Simulation summary

Task: estimate the DFT-r2SCAN result for orthorhombic Ca3Sn2S7 (No. 55).
Answer: Vzz(Sn) -7.90 ×10²¹ V/m² and quadrupole asymmetry parameter for tin 0.51

Q: What does DFT-r2SCAN give for orthorhombic TiTaNi (No. 69)?
A: The Vzz(Ti) is 2.07 ×10²¹ V/m², the quadrupole asymmetry parameter for titanium is 0.58, the absolute value of eQV_zz/h at the titanium nucleus is 12.4 MHz, the maximum titanium nuclear quadrupole resonance (NQR) frequency is 2.56 MHz, the Vzz(Ta) is 16.8 ×10²¹ V/m² and the quadrupole asymmetry parameter for tantalum is 0.77.

Task: estimate the DFT-r2SCAN result for monoclinic Zn4Ga (No. 12).
Answer: Vzz(Ga) -9.36 ×10²¹ V/m², quadrupole asymmetry parameter for gallium 0.39, absolute value of eQV_zz/h at the gallium nucleus 38.7 MHz and maximum gallium nuclear quadrupole resonance (NQR) frequency 19.8 MHz

Q: What does DFT-r2SCAN give for tetragonal La4Pt (No. 87)?
A: The Vzz(La) is 8.47 ×10²¹ V/m², the absolute value of eQV_zz/h at the lanthanum nucleus is 42.2 MHz and the maximum lanthanum nuclear quadrupole resonance (NQR) frequency is 8.91 MHz.